Calculated properties

Nb2PdS3Se3 in Cm, no. 8 by r²SCAN (remark: doubtful: it includes the strain energy of another functional's geometry) → energy of mixing from PdNb2S6 and PdNb2Se6 in the C2/m structure -2.009 meV/atom